Q: What does PET-OMat-S (machine-learned potential) give for Ti4Se3S in C2?
A: The conventional cell volume is 267.1 Å³ and the number of atoms in the cell is 16.

Q: What does BLYP give for PtNiH6 in R-3, no. 148?
A: The conventional cell volume (hexagonal axes, 24 atoms) is 209.0 Å³.

Q: What does SOGGA11 give for trigonal Cd<sub>9</sub>InSb<sub>2</sub> in P-3m1, #164?
A: The conventional cell volume (12 atoms) is 309.0 Å³.

Task: estimate the r2SCAN result for cubic KPaF<sub>6</sub> in Fm-3m, #225.
Answer: conventional cell volume 854.7 Å³ and number of formula units Z 4

Q: What does HSE06 give for tetragonal ScRh<sub>2</sub>Ge<sub>2</sub> in I4/mmm, #139?
A: The conventional cell volume (10 atoms) is 164.5 Å³ and the volume per atom is 16.45 Å³.

Q: What does PET-OMAD-S (machine-learned potential) give for rhombohedral PbSnSeTe in R3m, #160?
A: The conventional cell volume (hexagonal axes) is 356.9 Å³ and the number of formula units Z is 3.

Task: estimate the r2SCAN result for tetragonal BaSbO<sub>3</sub> in I4/m, #87.
Answer: conventional cell volume (20 atoms) 305.2 Å³

Q: What does PBEsol give for tetragonal Ir<sub>8</sub>Co in I4/mmm, #139?
A: The conventional cell volume is 245.8 Å³, the number of formula units Z is 2 and the volume per atom is 13.66 Å³.

Q: What does PET-MAD-S 1.6 (machine-learned potential) give for AlSiSbN4 in R3?
A: The conventional cell volume (hexagonal axes, 21 atoms) is 351.1 Å³ and the volume per atom is 16.72 Å³.

Q: What does PBEsol+SOC give for θ-TaN in P-6m2, #187?
A: The conventional cell volume (Z = 1) is 21.33 Å³.

Q: What does PET-OMat-S (machine-learned potential) give for hexagonal W<sub>2</sub>Ru<sub>3</sub>Al<sub>3</sub> in P-6m2, #187?
A: The conventional cell volume (Z = 1) is 117.4 Å³ and the volume per atom is 14.68 Å³.

Q: What does HSE06 give for tetragonal AgZn<sub>2</sub>AlSe<sub>4</sub> in I-42m, #121?
A: The conventional cell volume (16 atoms) is 383.2 Å³ and the volume per atom is 23.95 Å³.